- C2H4N4O3S (P21/c): r²SCAN+rVV10 electron effective mass along a direction 18° from the reciprocal axis c* 1.3 mₑ, electron effective mass along b 1.5 mₑ, effective mass mn* for electrons 18° away from the a axis 2.4 mₑ
- C17H19IrOS (P-1, no. 2): r²SCAN+rVV10 electron effective mass along a direction 12° from [01−1] 12 mₑ, electron effective mass along a direction 14° from [011] 24 mₑ
- Li2Mn2OF6 (P-1): r²SCAN+U effective mass of electrons at an angle of 10° to the normal of the (100) plane 19 mₑ, electron effective mass along a direction 15° from [01−1] 48 mₑ
- CrGeTe3 (R-3): r²SCAN+rVV10 in-plane (ab) electron effective mass 0.35 mₑ, electron effective mass along [001] 0.79 mₑ